Calculated properties

crystal & space group & case & theory & result \\
\hline
Ca$_2$ZrMnO$_6$ & Fm$\bar{3}$m & keeping the Sr$_2$ZrMnO$_6$ lattice & HSE06 hybrid DFT & lowest zone-centre optic mode frequency (negative when imaginary) -189.5 cm^-1 \\
Al$_{11}$O$_{15}$N & P1 & - & r2SCANh, of the electrons alone, at long wavelengths & Δn 0.012; optical index n 1.735 \\
BiMn(BO$_3$)$_2$ & P$\bar{1}$ & evaluated at temperature T = 300 K & r2SCAN+U & cubic anharmonicity of the forces at classical thermal amplitudes as a percentage of the harmonic term 14; percent of heat-carrying phonon scattering due to four-phonon processes 7; percentage contribution of tunneling to thermal conductivity 11 \\
Ag$_2$AlBS$_4$ & I$\bar{4}$ & - & r2SCAN meta-GGA & magnitude of the B quadrupole coupling constant 0.011 MHz; highest NQR transition frequency for B 0.005 MHz; sulfur electric field gradient (V$_{zz}$) 9.63 ×10²¹ V/m²; S-site field-gradient asymmetry parameter 0.64; magnitude of the S quadrupole coupling constant 16.2 MHz; highest NQR transition frequency for S 8.62 MHz \\
Eu$_2$H$_3$Cl & P$\bar{3}$m1 & - & r2SCAN meta-GGA & root-mean-square displacement of Eu along one axis at 298 K 0.098 Å; root-mean-square displacement of H along one axis at 298 K 0.167 Å; root-mean-square displacement of Cl along one axis at 298 K 0.115 Å \\
MgZn$_2$S$_3$ & Cmc2$_1$ & - & r2SCAN meta-GGA & average on-site force constant of Mg 113 N/m; average on-site force constant of Zn 109 N/m; average on-site force constant of S 145 N/m \\
Zr$_2$CO & R$\bar{3}$m & 4 GPa & r2SCAN+rVV10 & D(E) averaged from about 0.2 eV below to about 0.2 eV above E$_F$ 0.277 states/eV per atom; ⟨v$_F$⟩ 6.864 10⁵ m/s; directionally averaged bare plasma frequency 6.067 eV; ω$_p$ (basal plane) 6.930 eV; c-axis unscreened plasma energy 3.793 eV; bulk resistivity × MFP, directional mean 11.68 10⁻¹⁶ Ω m² \\
rock-salt titanium monocarbide & - & under uniaxial strain of +1.5% in the [001] direction, other dimensions fixed & GFN1-xTB (tight binding) & lowest zone-centre optic mode frequency (negative when imaginary) 334.5 cm^-1 \\